First-principles data

C$_{10}$H$_{12}$O$_{3}$N$_{2}$ (P1) by r²SCAN+rVV10 → bulk over shear modulus 1.56, longitudinal sound speed 4.11 km/s, transverse sound speed 2.42 km/s, mean sound speed 2.68 km/s, Debye temperature 373 K, minimum lattice thermal conductivity 1.1 W/(m K)
W$_{2}$La$_{3}$N$_{6}$ (I4/mmm) by r2SCAN → states at the Fermi level per eV per atom of its element (La 5d) 0.27, states at the Fermi level per eV per atom of its element (La 4f) 0.099, states at the Fermi level per eV per atom of its element (W 5d) 0.85, states at the Fermi level per eV per atom of its element (N 2p) 0.15
PdN$_{2}$Se (Cmcm) by r²SCAN+rVV10 → interband ε2 (0.5 eV) 0.04, interband ε2 (0.75 eV) 0.38, interband ε2 (1 eV) 3.8, interband ε2 (1.25 eV) 6.4, interband ε2 (1.5 eV) 6.5, interband ε2 (2 eV) 5.3
PbSiO$_{4}$ (I$\bar{4}$) by r2SCAN → density 4.63 g/cm³, energy above competing phases 223 meV/atom, cohesive energy 4.91 eV/atom
scheelite-type barium molybdate, O monovacancy (VO), at the defect's most favorable μ limit by r²SCAN with HSE06 band edges (remark: further charges may be stable) → formation energy with Fermi level in mid gap 0.34 eV
SnZrO$_{4}$ (P2/c) by r2SCAN → density 6.20 g/cm³, energy above competing phases 40 meV/atom, cohesive energy 6.12 eV/atom
Cs2RbK3H6 (C2/m) by r²SCAN + SOC → valence spin splitting 0.00 meV, valence spin splitting coefficient α 0.00 eV Å, conduction spin splitting 0.00 meV, conduction spin splitting coefficient α 0.00 eV Å
AlBiSe$_{3}$ (R3m) by r²SCAN+D3(BJ) → lowest optical phonon at the zone centre (negative if imaginary) 48.34 cm⁻¹
Na$_{3}$Fr$_{2}$I$_{2}$Br$_{3}$ (C2/m) by r²SCAN+SOC → volume 39.6 Å³ per atom
Ir$_{2}$MnHf$_{3}$ (Cmmm) by r2SCAN → field gradient Vzz (Mn) -1.19 ×10²¹ V/m², field gradient's asymmetry (Mn) 0.02, quadrupole coupling size (Mn) 9.50 MHz, highest NQR line (Mn) 2.85 MHz
Pt2Al3 (P-3m1), Na substituting for Al (6-fold site), 1 in 18 by r²SCAN+D3(BJ) → density of states within about 0.4 eV of the Fermi level 0.197 states/eV per atom
NaCuC$_{2}$O$_{6}$ (R$\bar{3}$) by r²SCAN shifted to the HSE06 gap → refractive index at long wavelengths 2.29, electronic permittivity 5.23, refractive index at 589 nm 3.67, birefringence at long wavelengths 0.641, birefringence at 589 nm 1.798, onset of direct absorption at 1 per μm 2.16 eV
SrAlNbO5 (C2/c) by r2SCAN → formation energy -3.22 eV per atom
RhCo$_{2}$S$_{4}$ (Imma) by r²SCAN shifted to the HSE06 gap → refractive index at 589 nm (along a) 3.04, refractive index at 589 nm (along b) 3.97, refractive index at 589 nm (along c) 3.40
PdIr$_{3}$ (Pmmn) by HSEsol → volume 13.9 Å³ per atom
TaCoNiSi3 (R3m), As substituting for Si (next to 3 Co and 1 Ni), 1 in 12 by r²SCAN+SOC → substitution energy 0.86 eV